Crystal  Space group  Functional  Result
AlZn2BaSi  Imm2  DFT (r2SCAN)  states at the Fermi level per eV per atom of its element (Ba 5d) 0.43; states at the Fermi level per eV per atom of its element (Zn 3d) 0.009; states at the Fermi level per eV per atom of its element (Al 3p) 0.28; states at the Fermi level per eV per atom of its element (Si 3p) 0.22
Mg3TiPt12  P4/mmm  DFT (r2SCAN)  states at the Fermi level per eV per atom of its element (Ti 3d) 0.42; states at the Fermi level per eV per atom of its element (Pt 5d) 0.82
Ga6IrCa2  C2/m  DFT (r2SCAN)  states at the Fermi level per eV per atom of its element (Ca 3d) 0.19; states at the Fermi level per eV per atom of its element (Ir 5d) 0.30; states at the Fermi level per eV per atom of its element (Ga 4s) 0.027; states at the Fermi level per eV per atom of its element (Ga 4p) 0.23
Sc8CTe4Se3  R-3m  DFT (r2SCAN)  states at the Fermi level per eV per atom of its element (Sc 3d) 0.70; states at the Fermi level per eV per atom of its element (C 2p) 0.026; states at the Fermi level per eV per atom of its element (Te 5s) 0.002; states at the Fermi level per eV per atom of its element (Te 5p) 0.068; states at the Fermi level per eV per atom of its element (Se 4p) 0.031